At the r2SCAN + spin-orbit coupling level, electrons in CaTeO4 (space group Pbcn) shows a Seebeck coefficient S at T = 600 K and doping concentration 1e+18 cm⁻³ of -514 uV/K, a Seebeck coefficient S at T = 600 K and doping concentration 1e+19 cm⁻³ of -318 uV/K, a Seebeck coefficient S at T = 600 K and doping concentration 1e+20 cm⁻³ of -141 uV/K and a Seebeck coefficient S at T = 600 K and doping concentration 1e+21 cm⁻³ of -37 uV/K. At the r²SCAN level, Ti2TaCu6 (space group P6/mmm) (at 3 GPa) shows a unit cell dimension a of 7.282 Å, a cell parameter along the c axis of 2.545 Å, a calculated density of 9.350 g/cm³, a mean NN distance of 2.451 Å, a shortest bond length from Cu to its first coordination sphere of 2.404 Å and a maximum first-shell Cu–neighbour separation r_max of 2.751 Å. At the r2SCAN+rVV10 with HSE06 band edges level, the Re vacancy (V_Re) in I₄Re₆Se₇ (space group R3c) (on the 18b lattice site at 0.16, 0.02, 0.57) (remark: further charges may be stable) shows a ZPL (e⁻ capture at q = 0) of 1.37 eV, a dFC (electron capture, initial charge state 0) of 0.14 eV, a ⟨ħω⟩ (e⁻ capture, initial q = 0) of 14 meV, a classical barrier for electron capture by multiphonon emission at a center of charge 0 of 2.70 eV, a peak photon energy emitted if electron capture by the 0 charge state is radiative of 1.23 eV and an emission FWHM at 300 K for electron capture in charge state 0 of 0.20 eV. According to HSE, the (1 0 0) Ni₂Pt surface (space group C2/m) (d_slab = 15.4 Å) (remark: doubtful: the cells may be in different spin or electronic states, so their differences needn't come from the stated change) has a work function Φ of 4.39 eV. According to HSE, the (101̄1) Ba₃S₂Te surface (space group P3̄m1) (outermost layer half a layer of Te, subsurface Ba, from the bulk band edges) has a surface electron affinity (EA) of 2.52 eV. At the r²SCAN level, Ag₂AlGa₆ (space group R3) shows a ⟨V_Bader⟩(Ag) of 20.2 Å^3, a ⟨V_Bader⟩(Ga) of 18.1 Å^3 and a ⟨V_Bader⟩(Al) of 13.2 Å^3. At the r²SCAN level, Mg₃MoN₄ (space group Pmn2₁) shows an ε_elec from r2SCAN of 4.88. According to r2SCAN+rVV10, Co₇Ni₂ (space group P3̄1m) has an electronic density of states near the Fermi level (within about 0.2 eV) of 0.886 states/eV per atom, a spin polarisation of the electronic states near the Fermi level of -70.90 % and a maximum spin magnetic moment on a single atom of 2.003 μB. According to r²SCAN, Ir-193 Mossbauer data on Ir₂NbPt (space group P4/mmm) has an Ir isomer shift relative to Ir metal of 0.23 mm/s. At the r²SCAN level, Ge₁₃PPtSi₁₇ (space group Pm) shows a Pt 5d orbital occupancy per atom of 9.0, a barycentre of the filled part of the Pt 5d band referenced to the Fermi energy of -4.06 eV, a Ge 4s orbital occupancy per atom of 1.3, a barycentre of the filled part of the Ge 4s band referenced to the Fermi energy of -9.49 eV, a Ge 4p orbital occupancy per atom of 2.7 and a barycentre of the filled part of the Ge 4p band referenced to the Fermi energy of -3.91 eV. At the r2SCAN+U level, Fe₃Mg₃O₈ (space group R3̄m) shows a DOS at the Fermi level of 0.18 per eV per atom. According to r2SCAN+rVV10, HfSe4Br2Cl4 (space group P-1) has a shortest Se–Se bond length of 2.30 Å, a first-neighbor distance r(Hf–Cl) of 2.41 Å and a first-neighbor distance r(Hf–Br) of 2.64 Å.